First-principles data

BaSr(SeO4)2 (R-3) was studied in r²SCAN, where its energy above the ground-state hull equals 52 meV atom⁻¹, its E_coh per atom equals 4.45 eV per atom and its volumetric mass density equals 4.48 g/cm³.